We ran r²SCAN+rVV10 on the Mg(0001)/single-layer TiS₃ junction (remark: the sheet didn't stay whole) and found that its unrelaxed interfacial cleavage energy is 6.31 J/m2, its equilibrium interlayer distance deq is 1.80 Å, its contact work function is 3.90 eV and its ΔE_vac on adding the sheet is 0.892 eV.
When CsCa2W2ReO12 (C2/c) is calculated with r2SCAN, the average volume per atom is 15.1 Å³/atom.
When electrons in alpha-LiAlH4 (P21/c) is calculated with r²SCAN with spin–orbit coupling, the 900 K Seebeck coefficient when doped to 1e+18 carriers per cubic centimeter is -729 μV K⁻¹, the 900 K Seebeck coefficient when doped to 1e+19 carriers per cubic centimeter is -531 μV K⁻¹, the 900 K Seebeck coefficient when doped to 1e+20 carriers per cubic centimeter is -336 μV K⁻¹ and the 900 K Seebeck coefficient when doped to 1e+21 carriers per cubic centimeter is -163 μV K⁻¹.
We ran r2SCAN on Ti2Co12P7 (P-6) and found that its magnetization M is 0.35 μB per atom.
When Cu₂Th (P6/mmm, No. 191) is calculated with r2SCAN, the electron-phonon interaction constant λel-ph is 0.48, the proportion of the total e-ph coupling strength λ carried by the three lowest-lying branches is 68 %, the critical temperature for superconductivity is 0.58 K, the superconducting critical temperature Tc (anisotropic calculation) is 0.62 K, the critical temperature Tc estimated with McMillan's equation is 0.67 K and the Allen-Dynes superconducting critical temperature is 0.68 K.
We ran HSE06 on the point defect V_{Ge} in sillenite-type Bi₁₂GeO₂₀ and found that its ε(+1/−1) − Ev is 1.46 eV, its Ec − ε(+1/−1) is 2.17 eV, its ε(−1/−4) − Ev is 1.47 eV and its Ec − ε(−1/−4) is 2.15 eV.
When Gd3AlO (Pm-3m) is calculated with r2SCAN, the main component Vzz of the EFG tensor at Gd is -10.7 ×10²¹ V/m², the gadolinium electric field gradient (EFG) asymmetry parameter is 0.14, the magnitude of e²qQ/h at the Gd site is 329 MHz, the highest NQR transition frequency for Gd is 165 MHz, the main component Vzz of the EFG tensor at Al is 0.14 ×10²¹ V/m² and the aluminum electric field gradient (EFG) asymmetry parameter is 0.00.
When In₂Pt₃Si (Cmcm, No. 63) is calculated with r2SCAN, the C11 is 212 GPa, the C12 is 128 GPa, the C13 is 91.4 GPa, the C22 is 193 GPa, the C23 is 112 GPa and the C33 is 338 GPa.
We ran r2SCAN on Gd3Si5 on GaN(000-1) and found that its specific interfacial energy is 0.43 J/m2.
When CuGaMnSe₃ (Cm, No. 8) is calculated with r2SCAN, the average Cu Bader charge is 0.42 e, the average Mn Bader charge is 1.11 e, the average Ga Bader charge is 1.07 e and the average Se Bader charge is -0.87 e.
When Ir₄Sc₃Sn (R3̄m, No. 166) is calculated with r2SCAN, the bare Drude plasma energy is 3.48 eV, the smallest principal value of unscreened ħω_p is 3.41 eV, the lowest plasmon energy ħω_pl is 13.93 eV, the total solar absorptance of an opaque surface is 46 %, the light transmittance τv of a 10 nm layer is 30 % and the spectral width of the indefinite-permittivity range is 0.00 eV.
When the point defect Sb_{Sn} in Se₃SiSn (P2₁/c, No. 14) (in the growth regime where the defect forms most readily) is calculated with r²SCAN+rVV10 with HSE06 band edges (remark: further charges may be stable), the formation energy E_f of the defect with charge +1 for a Fermi level at the top of the valence band is -0.48 eV, the formation energy E_f of the defect with charge 0 for a Fermi level at the top of the valence band is 0.90 eV and the formation energy E_f of the defect with charge -1 for a Fermi level at the top of the valence band is 2.27 eV.
We ran HSE06 with spin–orbit coupling on free carriers (electrons) in tilasite (AsCaFMgO₄) and found that its highest power factor normalised by the relaxation time at room temperature is 2.8 ×10¹⁰ W/(m K² s), its highest power factor normalised by the relaxation time at 600 K is 7.8 ×10¹⁰ W/(m K² s) and its highest power factor normalised by the relaxation time at 900 K is 14 ×10¹⁰ W/(m K² s).
We ran r²SCAN+rVV10 with HSE06 band edges on a rhombohedral GaF₃(011̄2)/monoclinic ScTaO₄(010) stack and found that its VBO (GaF₃ − ScTaO₄) is -2.66 eV and its CBO (GaF₃ − ScTaO₄) is -0.689 eV.
We ran r2SCAN on Ag₃CsS₂ (C2/m, No. 12) and found that its frequency of the strongest IR mode is 140 1/cm, its band strength A of the most intense IR absorption is 397 km/mol, its summed IR intensity ΣI_IR is 1009 km/mol and its highest polar longitudinal optical phonon frequency is 266 1/cm.
When a neutral Si vacancy (next to 4 Nb, 5 Si and 1 W) in Nb2WMoSi8 (Cmm2) (36-atom cell) is calculated with SG4, the D(E) averaged from about 0.4 eV below to about 0.4 eV above EF is 0.356 states/eV per atom.